r2SCAN run on HfTiZr₆ (space group No. 38) finished: distance to the convex hull = 51 meV atom⁻¹, cohesion energy = 5.61 eV per atom, D(EF) = 0.78 per eV per atom, bare electronic specific heat coefficient γ = 14.80 mJ/(mol K²), theoretical density = 7.11 g/cm3, formation energy with SOC = 0.038 eV per atom
r2SCAN run on chalcopyrite MgSb₂Si finished: minimum optical phonon frequency ω_min at the Γ point (imaginary modes negative) = 55.02 cm⁻¹, directionally averaged linear coefficient of thermal expansion (CTE) at 300 K = 4.183 ×10⁻⁶ K⁻¹, macroscopic Grüneisen parameter at 300 K = 0.486, Cp at 300 K = 91.64 J/(mol K), S(298.15 K) = 136.96 J/(mol K)
r2SCAN run on BaNb8O14 (space group Pbam) finished: constant-volume heat capacity at 50 K = 48 J/(mol K), constant-volume heat capacity at 100 K = 161 J/(mol K), constant-volume heat capacity at 200 K = 352 J/(mol K), constant-volume heat capacity at 298 K = 446 J/(mol K), constant-volume heat capacity at 600 K = 536 J/(mol K), constant-volume heat capacity at 1000 K = 559 J/(mol K)
r2SCAN run on Au₈Ca₃Sb (space group No. 160) finished: distance to the convex hull = 104 meV atom⁻¹, cohesion energy = 3.57 eV per atom, D(EF) = 0.33 per eV per atom, bare electronic specific heat coefficient γ = 9.2 mJ/(mol K²), theoretical density = 11.91 g/cm3, formation energy with SOC = -0.566 eV per atom
PBEsol+DMFT run on IrRu₅ (space group No. 65) finished: electronic specific-heat coefficient γ = 15.858 mJ/(mol K²)
r2SCAN run on La₂ScY₆ (space group No. 187) finished: distance to the convex hull = 86 meV atom⁻¹, cohesion energy = 3.98 eV per atom, D(EF) = 0.84 per eV per atom, bare electronic specific heat coefficient γ = 17.82 mJ/(mol K²), theoretical density = 4.67 g/cm3
r2SCAN run on NSi₃Zr₅ (space group No. 193) finished: distance to the convex hull = 0.0 meV atom⁻¹, cohesion energy = 6.42 eV per atom, D(EF) = 0.36 per eV per atom, bare electronic specific heat coefficient γ = 7.56 mJ/(mol K²), theoretical density = 6.04 g/cm3
r2SCAN run on Cr₂Pd₉V (space group No. 123) finished: distance to the convex hull = 2 meV atom⁻¹, cohesion energy = 4.24 eV per atom, D(EF) = 1.03 per eV per atom, bare electronic specific heat coefficient γ = 29.2 mJ/(mol K²), theoretical density = 10.47 g/cm3
r2SCAN run on As₄CdMg (space group No. 22) finished: directionally averaged linear coefficient of thermal expansion (CTE) at 300 K = 7.887 ×10⁻⁶ K⁻¹, macroscopic Grüneisen parameter at 300 K = 0.649, Cp at 300 K = 141.66 J/(mol K), S(298.15 K) = 214.68 J/(mol K)
r2SCAN, harmonic, at constant volume run on AlBeCuO₃ (space group No. 156) finished: harmonic heat capacity CV at 298 K (r2SCAN) = 95.4 J/(mol K)
r2SCAN run on calcium nitride (Ca3N2) (space group No. 206) finished: lattice vibrational entropy at 50 K = 4.5 J/(mol K), lattice vibrational entropy at 100 K = 24.0 J/(mol K), lattice vibrational entropy at 200 K = 72.0 J/(mol K), lattice vibrational entropy at 298 K = 112.0 J/(mol K), lattice vibrational entropy at 600 K = 192.0 J/(mol K), lattice vibrational entropy at 1000 K = 254.0 J/(mol K); vs lab value: standard entropy 105 J/(mol K) (single crystal, 298 K)
r2SCAN run on CrRh (space group No. 65) finished: distance to the convex hull = 0.0 meV atom⁻¹, cohesion energy = 4.61 eV per atom, D(EF) = 0.80 per eV per atom, bare electronic specific heat coefficient γ = 3.78 mJ/(mol K²), theoretical density = 9.53 g/cm3
PET-MAD, harmonic, at constant volume, on a structure that the potential relaxed and DFT didn't run on SiZr₆ (space group No. 69) finished: lattice specific heat Cv at 298 K (harmonic phonons, ML potential) = 164.5 J/(mol K)
r2SCAN+rVV10 run on Zn-In-W-O glass (cation ratio Zn:In:W = 69:24:7) (remark: a learned potential made the glass) finished: vibrational entropy at 300 K = 2.81 k_B per atom, ZPVE = 59.7 meV atom⁻¹
PBEsol run on AuNb₃ (space group No. 123) finished: minimum optical phonon frequency ω_min at the Γ point (imaginary modes negative) = 117.0 cm⁻¹, directionally averaged linear coefficient of thermal expansion (CTE) at 300 K = 7.837 ×10⁻⁶ K⁻¹, macroscopic Grüneisen parameter at 300 K = 1.926, Cp at 300 K = 99.04 J/(mol K), S(298.15 K) = 148.48 J/(mol K)
r2SCAN run on IrNb₆Sb (space group No. 200) finished: distance to the convex hull = 93 meV atom⁻¹, cohesion energy = 6.37 eV per atom, D(EF) = 1.11 per eV per atom, bare electronic specific heat coefficient γ = 20.96 mJ/(mol K²), theoretical density = 10.2 g/cm3, formation energy with SOC = -0.341 eV per atom